Simulation summary

Task: estimate the r2SCAN result for MgZn5Se4Te2 (P3m1).
Answer: cell volume 303.8 Å³ and number of formula units Z 1

Q: What does r2SCAN give for NiPd (P4/mmm)?
A: The unit cell volume is 76.98 Å³ and the number of atoms in the cell is 6.

Task: estimate the HSE06+D3(BJ) result for C4H5BrClN3 (P-1).
Answer: conventional cell volume 335.8 Å³, number of formula units Z 2 and volume per atom 11.99 Å³

Q: What does HSE06 give for BaSrMgTeO6 (Cm) (remark: doubtful)?
A: The unit cell volume (20 atoms) is 257.9 Å³ and the volume per atom is 12.89 Å³.

Q: What does r2SCAN give for NaMoO3F (P2_1/m)?
A: The volume of the conventional unit cell is 161.4 Å³ and the number of formula units Z is 2.

Task: estimate the r2SCAN result for Be2GeCN4 (I-4).
Answer: cell volume 122.4 Å³ and number of atoms in the cell 16

Q: What does LDA give for SiGe (P6_3mc)?
A: The volume of the unit cell is 168.5 Å³ and the number of formula units Z is 4.

Task: estimate the LAK result for HfPt2Ag (I4/mmm).
Answer: cell volume V (8 atoms) 138.4 Å³

Q: What does r2SCAN+rVV10 give for Ga2TeSe4 (I4/m)?
A: The unit cell volume (14 atoms) is 360.9 Å³ and the volume per atom is 25.78 Å³.

Task: estimate the r2SCAN result for AgCu2VSe4 (P-42m).
Answer: unit cell volume (8 atoms) 191.7 Å³

Task: estimate the LDA result for PbGeSi4N8 (R3m).
Answer: unit cell volume (hexagonal axes, 42 atoms) 400.0 Å³

Task: estimate the MACE-MPA-0 (machine-learned potential) result for Sr2PbTiO6 (I4/m).
Answer: cell volume 274.2 Å³ and number of formula units Z 2